{"compound": "Cu2AlSe3", "space_group": "No. 9", "method": "r2SCAN meta-GGA", "G [GPa]": 24, "tensile modulus [GPa]": 64}
{"compound": "Sr2CuAgP2", "space_group": "No. 187", "method": "r2SCAN meta-GGA", "G [GPa]": 43.6, "tensile modulus [GPa]": 107, "Poisson's ratio (μ)": 0.23, "density ρ [g/cm³]": 5.11, "B [GPa]": 64.0, "universal anisotropy index A^U": 0.21}
{"compound": "CaSn3Te4", "space_group": "No. 139", "method": "r²SCAN+rVV10", "G [GPa]": 27.5, "tensile modulus [GPa]": 68.6, "Poisson's ratio (μ)": 0.25, "density ρ [g/cm³]": 5.89, "B [GPa]": 45.6, "universal anisotropy index A^U": 2.5}
{"compound": "AsOF", "space_group": "No. 33", "method": "r²SCAN+rVV10", "G [GPa]": 8.3, "tensile modulus [GPa]": 20.4, "Poisson's ratio (μ)": 0.22, "density ρ [g/cm³]": 3.75, "B [GPa]": 11.4, "universal anisotropy index A^U": 1.8}
{"compound": "Nb5Ga3B", "space_group": "No. 193", "method": "r2SCAN meta-GGA", "G [GPa]": 127, "tensile modulus [GPa]": 311, "Poisson's ratio (μ)": 0.22, "density ρ [g/cm³]": 8.12, "B [GPa]": 185, "universal anisotropy index A^U": 0.00}
{"compound": "BaSr5S6", "space_group": "No. 12", "method": "r²SCAN+rVV10", "G [GPa]": 33.8, "tensile modulus [GPa]": 83.6, "Poisson's ratio (μ)": 0.24, "density ρ [g/cm³]": 3.78, "B [GPa]": 52.7, "universal anisotropy index A^U": 0.64}
{"compound": "AgCrF6", "space_group": "No. 2", "method": "r²SCAN+U", "G [GPa]": 16.8, "tensile modulus [GPa]": 42.6, "Poisson's ratio (μ)": 0.27, "density ρ [g/cm³]": 4.41, "B [GPa]": 28.6, "universal anisotropy index A^U": 5.3}
{"compound": "LiMgPdSb", "space_group": "F-43m", "method": "r2SCAN meta-GGA", "G [GPa]": 23.5, "tensile modulus [GPa]": 64.2, "Poisson's ratio (μ)": 0.37, "density ρ [g/cm³]": 6.27, "B [GPa]": 79.4, "universal anisotropy index A^U": 15}
{"compound": "AgIn2Te3I", "space_group": "Cm", "method": "r²SCAN+rVV10", "G [GPa]": 10, "tensile modulus [GPa]": 27}
{"compound": "GeSi4", "space_group": "No. 92", "method": "r²SCAN+rVV10", "G [GPa]": 56, "tensile modulus [GPa]": 138, "measured": "Si0.8Ge0.2 (alloy, Fd-3m): Young's modulus 141 GPa (polycrystal, n-type, spark plasma sintered, nanoindentation)"}
{"compound": "K3PaF8", "space_group": "No. 139", "method": "r2SCAN meta-GGA", "G [GPa]": 19.0, "tensile modulus [GPa]": 48.8, "Poisson's ratio (μ)": 0.28, "density ρ [g/cm³]": 4.03, "B [GPa]": 37.0, "universal anisotropy index A^U": 0.07}
{"compound": "Fe3Co", "space_group": "No. 129", "method": "r2SCAN meta-GGA", "G [GPa]": 97.6, "tensile modulus [GPa]": 250, "Poisson's ratio (μ)": 0.28, "density ρ [g/cm³]": 8.17, "B [GPa]": 192, "universal anisotropy index A^U": 0.73}
{"compound": "La5Bi2O12", "space_group": "C2/m", "method": "r2SCAN meta-GGA", "G [GPa]": 47, "tensile modulus [GPa]": 124}
{"compound": "La5Cu5O13", "space_group": "No. 83", "method": "r2SCAN meta-GGA", "G [GPa]": 69.8, "tensile modulus [GPa]": 183, "Poisson's ratio (μ)": 0.31, "density ρ [g/cm³]": 7.24, "B [GPa]": 160, "universal anisotropy index A^U": 0.29}
{"compound": "C10H10CdCl2N2", "space_group": "No. 14", "method": "r²SCAN+rVV10", "G [GPa]": 5.5, "tensile modulus [GPa]": 14.7, "Poisson's ratio (μ)": 0.33, "density ρ [g/cm³]": 2.02, "B [GPa]": 13.3, "universal anisotropy index A^U": 3.9}
{"compound": "NbW4Si10", "space_group": "No. 139", "method": "r2SCAN meta-GGA", "G [GPa]": 191, "tensile modulus [GPa]": 445, "Poisson's ratio (μ)": 0.17, "density ρ [g/cm³]": 9.01, "B [GPa]": 222, "universal anisotropy index A^U": 0.24}
{"compound": "NiPd3Cu2", "space_group": "No. 164", "method": "DFT (PBEsol)", "G [GPa]": 71, "tensile modulus [GPa]": 191}
{"compound": "BiAuOSe", "space_group": "No. 4", "method": "r2SCAN meta-GGA", "G [GPa]": 11.8, "tensile modulus [GPa]": 29.5, "Poisson's ratio (μ)": 0.25, "density ρ [g/cm³]": 9.20, "B [GPa]": 15.4, "universal anisotropy index A^U": 8.5}
{"compound": "SrPtAg4", "space_group": "No. 187", "method": "DFT (PBEsol)", "G [GPa]": 39, "tensile modulus [GPa]": 103}
{"compound": "NiCr3Ru4(BO3)8", "space_group": "R-3", "method": "r2SCAN meta-GGA", "G [GPa]": 106, "tensile modulus [GPa]": 272}
{"compound": "ZrAu4", "space_group": "No. 87", "method": "r2SCAN meta-GGA", "G [GPa]": 35.4, "tensile modulus [GPa]": 98.9, "Poisson's ratio (μ)": 0.39, "density ρ [g/cm³]": 16.2, "B [GPa]": 157, "universal anisotropy index A^U": 1.2}
{"compound": "Sr3Cu2", "space_group": "No. 148", "method": "r2SCAN meta-GGA", "G [GPa]": 11.2, "tensile modulus [GPa]": 28.8, "Poisson's ratio (μ)": 0.28, "density ρ [g/cm³]": 3.88, "B [GPa]": 21.6, "universal anisotropy index A^U": 0.29}
{"compound": "Mn5Ga2Al", "space_group": "No. 139", "method": "r2SCAN meta-GGA", "G [GPa]": 62}
{"compound": "Ag2FeSnSe4", "space_group": "No. 31", "method": "r²SCAN+rVV10", "G [GPa]": 12.8, "tensile modulus [GPa]": 35.7, "Poisson's ratio (μ)": 0.39, "density ρ [g/cm³]": 5.67, "B [GPa]": 53.0, "universal anisotropy index A^U": 0.61}
{"compound": "Sr2In3Sn", "space_group": "Cm", "method": "r2SCAN meta-GGA", "G [GPa]": 20.0, "tensile modulus [GPa]": 51.2, "Poisson's ratio (μ)": 0.28, "density ρ [g/cm³]": 5.84, "B [GPa]": 38.8, "universal anisotropy index A^U": 0.82}
{"compound": "Ti2CrCoRh2Al2", "space_group": "No. 115", "method": "r2SCAN meta-GGA", "G [GPa]": 103, "tensile modulus [GPa]": 258, "Poisson's ratio (μ)": 0.25, "density ρ [g/cm³]": 7.05, "B [GPa]": 172, "universal anisotropy index A^U": 0.36}
{"compound": "Tl3YBi2S6", "space_group": "No. 12", "method": "r²SCAN+rVV10", "G [GPa]": 26.2, "tensile modulus [GPa]": 67.0, "Poisson's ratio (μ)": 0.28, "density ρ [g/cm³]": 6.86, "B [GPa]": 50.3, "universal anisotropy index A^U": 1.2}
{"compound": "Zr2AgZn", "space_group": "No. 123", "method": "r2SCAN meta-GGA", "G [GPa]": 31.2, "tensile modulus [GPa]": 85.4, "Poisson's ratio (μ)": 0.37, "density ρ [g/cm³]": 7.75, "B [GPa]": 108, "universal anisotropy index A^U": 2.8}
{"compound": "Pd4CuInP", "space_group": "No. 123", "method": "r2SCAN meta-GGA", "G [GPa]": 46.3, "tensile modulus [GPa]": 127, "Poisson's ratio (μ)": 0.37, "density ρ [g/cm³]": 9.91, "B [GPa]": 163, "universal anisotropy index A^U": 0.71}
{"compound": "CaIr2GaGe", "space_group": "P4/nmm", "method": "r2SCAN meta-GGA", "G [GPa]": 48, "tensile modulus [GPa]": 130}
{"compound": "HfTaO3N", "space_group": "No. 14", "method": "r2SCAN meta-GGA", "G [GPa]": 123, "tensile modulus [GPa]": 318}
{"compound": "ScIn3N4", "space_group": "No. 186", "method": "r2SCAN meta-GGA", "G [GPa]": 52, "tensile modulus [GPa]": 139}